Task: estimate the DFT (PBEsol) result for InFrO<sub>2</sub> in I-42d, tetragonal.
Answer: cell volume V 340.5 Å³ and number of atoms in the cell 16

Q: What does SevenNet-l3i5 (machine-learned potential) give for Ti<sub>2</sub>Zr<sub>2</sub>Ca<sub>3</sub>BaO<sub>12</sub> in R3m, rhombohedral?
A: The cell volume V (hexagonal axes) is 814.9 Å³, the number of atoms in the cell is 60 and the volume per atom is 13.58 Å³.

Q: What does DFT (PBE) give for HfSi<sub>2</sub>Ge<sub>3</sub> in P3m1, trigonal?
A: The cell volume V is 144.7 Å³ and the number of atoms in the cell is 6.

Task: estimate the DFT (r2SCAN) result for Sr2SbH in P4/nmm.
Answer: cell volume V 218.7 Å³ and number of formula units Z 2

Task: estimate the PBE+U result for PtCoMgO<sub>4</sub> in Imma, orthorhombic.
Answer: cell volume V 317.8 Å³ and number of formula units Z 4

Q: What does DFT (r2SCAN) give for Ru<sub>2</sub>SrBP in I4mm, tetragonal?
A: The cell volume V is 173.7 Å³ and the number of formula units Z is 2.

Q: What does DFT (r2SCAN) give for In3GaPAs3 in P3m1?
A: The cell volume V is 210.9 Å³, the number of atoms in the cell is 8 and the volume per atom is 26.36 Å³.

Task: estimate the r2SCAN+rVV10 result for PbSr<sub>2</sub>BaTe<sub>4</sub> in Pmmm, orthorhombic.
Answer: cell volume V 303.7 Å³ and number of formula units Z 1

Task: estimate the hybrid DFT (HSE06) result for HgTeO<sub>4</sub> in P2/c, monoclinic.
Answer: cell volume V 178.8 Å³ and number of atoms in the cell 12

Q: What does DFT (r2SCAN) give for Co<sub>4</sub>Fe<sub>3</sub> in R3m, rhombohedral?
A: The cell volume V (hexagonal axes, 21 atoms) is 237.7 Å³ and the volume per atom is 11.32 Å³.

Q: What does MACE-MPA-0 (machine-learned potential) give for Rb4HI2Cl in Cmmm?
A: The cell volume V is 686.3 Å³ and the number of atoms in the cell is 16.

Task: estimate the DFT (PBEsol) result for SnCdCu<sub>2</sub>STe<sub>3</sub> in Cm, monoclinic.
Answer: cell volume V (16 atoms) 433.1 Å³

Q: What does rev-vdW-DF2 give for NbSTe in R3m, rhombohedral?
A: The cell volume V (hexagonal axes, 9 atoms) is 208.8 Å³ and the volume per atom is 23.20 Å³.

Task: estimate the rVV10 result for MoHfW2S8 in P3m1.
Answer: cell volume V (Z = 1) 233.6 Å³ and volume per atom 19.47 Å³

Q: What does DFT (r2SCAN) give for Pt<sub>2</sub>Rh<sub>2</sub>Mo in C2/m, monoclinic?
A: The cell volume V (Z = 2) is 146.1 Å³.

Q: What does r2SCAN+rVV10 give for Cr<sub>4</sub>Ba<sub>2</sub>KP<sub>4</sub> in I4mm, tetragonal?
A: The cell volume V (Z = 2) is 536.6 Å³.

Q: What does DFT (r2SCAN) give for Fe6Be2H in Fm-3m?
A: The cell volume V is 355.0 Å³, the number of formula units Z is 4 and the volume per atom is 9.860 Å³.

Task: estimate the MS2 result for RbCuZrSe3 in Cmcm.
Answer: cell volume V 605.0 Å³ and number of atoms in the cell 24

Task: estimate the MACE-MPA-0 (machine-learned potential) result for GaIn<sub>2</sub>YN<sub>4</sub> in Pmm2, orthorhombic.
Answer: cell volume V (Z = 1) 102.3 Å³

Q: What does DFT (r2SCAN) give for Pd<sub>8</sub>Nb in I4/mmm, tetragonal?
A: The cell volume V is 270.9 Å³ and the number of formula units Z is 2.

Task: estimate the DFT (r2SCAN) result for GaAgTe<sub>2</sub> in P2<sub>1</sub>/c, monoclinic.
Answer: cell volume V 481.0 Å³ and number of formula units Z 4

Q: What does SevenNet-l3i5 (machine-learned potential) give for HfNi<sub>2</sub>Ge<sub>2</sub> in I4/mmm, tetragonal?
A: The cell volume V is 149.7 Å³ and the number of atoms in the cell is 10.

Q: What does r2SCAN+rVV10 give for RhIr<sub>3</sub> in I4/mmm, tetragonal?
A: The cell volume V is 223.2 Å³ and the number of formula units Z is 4.

Task: estimate the DFT (PBEsol) result for VHf<sub>3</sub>N in Pm-3m, cubic.
Answer: cell volume V 82.73 Å³ and number of atoms in the cell 5

Q: What does Stillinger-Weber (force field) give for ZnHgCdS<sub>3</sub> in Imm2, orthorhombic?
A: The cell volume V is 277.2 Å³ and the number of formula units Z is 2.

Task: estimate the SevenNet-0 (machine-learned potential) result for AuNa<sub>2</sub> in I4/mcm, tetragonal.
Answer: cell volume V (12 atoms) 311.2 Å³

Task: estimate the r2SCAN+rVV10 result for Sc<sub>5</sub>Li<sub>4</sub>Po<sub>6</sub>Te<sub>4</sub> in P-3m1, trigonal.
Answer: cell volume V (19 atoms) 523.3 Å³

Task: estimate the DFT (r2SCAN) result for Mo<sub>2</sub>La<sub>2</sub>C<sub>3</sub> in C2/m, monoclinic.
Answer: cell volume V 244.1 Å³ and number of atoms in the cell 14

Q: What does PET-MAD-S 1.6 (machine-learned potential) give for ZrTiO4 in C2/m?
A: The cell volume V (24 atoms) is 320.6 Å³ and the volume per atom is 13.36 Å³.

Q: What does r2SCAN+D4 give for SbOBr in Cmcm?
A: The cell volume V (Z = 4) is 282.4 Å³ and the volume per atom is 23.53 Å³.

Task: estimate the MACE-MPA-0 (machine-learned potential) result for LuY<sub>3</sub>B<sub>4</sub> in Cm, monoclinic.
Answer: cell volume V (Z = 2) 292.0 Å³ and volume per atom 18.25 Å³

Task: estimate the DFT (r2SCAN) result for Co2In2Si3 in P3m1.
Answer: cell volume V (21 atoms) 339.1 Å³